Computed values

Within r2SCAN meta-GGA, Ca4Ga6O14 in R3m, rhombohedral is found to have an EST (hole) of 1.60 eV and a hole polaron level depth (ε_pol − E_VBM) of 3.11 eV.